Calculations on La2Rh4Bi3 in Cmce with DFT-r2SCAN yield an Im ε_inter at ħω = 0.5 eV of 52, an Im ε_inter at ħω = 0.75 eV of 48, an Im ε_inter at ħω = 1 eV of 34, an Im ε_inter at ħω = 1.25 eV of 30, an Im ε_inter at ħω = 1.5 eV of 24 and an Im ε_inter at ħω = 2 eV of 18.

Calculations on CaNiGa in P4/nmm with DFT-r2SCAN yield an Im ε_inter at ħω = 3 eV of 7.0 and an Im ε_inter at ħω = 5 eV of 4.4.